When Rb2Ba2Bi3 (space group I2_13, no. 199) is calculated with DFT (r2SCAN), the cell volume V (28 atoms) is 1284 Å³ and the volume per atom is 45.84 Å³.
We ran DFT (r2SCAN) on Ta3Pt2Ni (space group P21/m) and found that its volume of the unit cell (12 atoms) is 194.6 Å³.
We ran r2SCAN+D3(BJ) on SrCa2In2As4 (space group C2/m, no. 12) and found that its unit cell volume (Z = 2) is 512.6 Å³.
When ScHfTi2Sb2 (space group I4mm, no. 107) is calculated with DFT-PBEsol, the volume of the unit cell is 238.6 Å³, the number of formula units Z is 2 and the volume per atom is 19.88 Å³.
We ran DFT (r2SCAN) on LaAu2InO4 (space group P-1, no. 2) and found that its volume of the conventional unit cell is 1000 Å³, its number of atoms in the cell is 64 and its volume per atom is 15.63 Å³.
We ran DFT (LDA) on CdSnS2 (space group P-6m2, no. 187) and found that its conventional cell volume (8 atoms) is 223.4 Å³ and its volume per atom is 27.93 Å³.
When HfTaNb2C4 (space group Cmmm, no. 65) is calculated with r2SCAN+SOC, the conventional cell volume is 183.6 Å³ and the number of formula units Z is 2.
We ran DFT (r2SCAN) on Zr5Si2Sb2 (space group Cmce, no. 64) and found that its volume of the unit cell is 753.1 Å³, its number of atoms in the cell is 36 and its volume per atom is 20.92 Å³.
We ran DFT (r2SCAN) on Hf6Zr2Si7S3 (space group Cmcm, no. 63) and found that its volume of the conventional unit cell is 1233 Å³, its number of atoms in the cell is 72 and its volume per atom is 17.13 Å³.
When ErMgRuH6 (space group F-43m, no. 216) is calculated with DFT (r2SCAN), the unit-cell volume is 315.7 Å³ and the number of formula units Z is 4.
When ScCu2 (space group I4/mmm, no. 139) is calculated with PET-OMat-S (machine-learned potential), the unit cell volume (6 atoms) is 90.88 Å³.
We ran DFT (r2SCAN) on Na2Fe2F13 (space group P-1, no. 2) and found that its unit cell volume (Z = 1) is 223.4 Å³ and its volume per atom is 13.14 Å³.
When AlInGa4PAs5 (space group Pmm2, no. 25) is calculated with GFN1-xTB (tight binding), the volume of the conventional unit cell is 282.4 Å³, the number of atoms in the cell is 12 and the volume per atom is 23.53 Å³.
When Na2As2SeS3 (space group P1, no. 1) is calculated with DFT (r2SCAN), the unit cell volume is 392.2 Å³ and the number of formula units Z is 2.
We ran SevenNet-0 (machine-learned potential) on HfZrSiGeO8 (space group I-4m2, no. 119) and found that its unit cell volume is 278.4 Å³ and its number of atoms in the cell is 24.
When La3Zn2Sn2 (space group Immm, no. 71) is calculated with DFT-PBEsol, the cell volume V is 383.7 Å³ and the number of formula units Z is 2.